DFT results

Q: What does PBEsol give for BeHgS2 (P3m1)?
A: The volume of the unit cell (Z = 1) is 76.80 Å³.

Task: estimate the r2SCAN result for TaNb2Mo5 (I4/mmm).
Answer: volume of the unit cell (Z = 2) 262.7 Å³

Q: What does PBE+D3(BJ) give for Al4TeSe2S (P3m1)?
A: The volume of the unit cell is 201.3 Å³ and the number of formula units Z is 1.

Q: What does PBEsol give for Ni12B3P (Pm)?
A: The volume of the unit cell (Z = 1) is 152.2 Å³.

Q: What does r2SCAN give for NaCu2F6 (P41)?
A: The volume of the unit cell is 515.5 Å³ and the number of formula units Z is 4.

Task: estimate the PBE result for CuIn5S4Se4 (Cmm2).
Answer: volume of the unit cell (Z = 2) 769.4 Å³

Q: What does r2SCAN+D4 give for (C4H8S2)(C2I2) (C2/m)?
A: The volume of the unit cell (36 atoms) is 549.4 Å³.

Q: What does PBE+U give for Sr3Ni2O5 (Cm)?
A: The volume of the unit cell is 293.6 Å³ and the number of formula units Z is 2.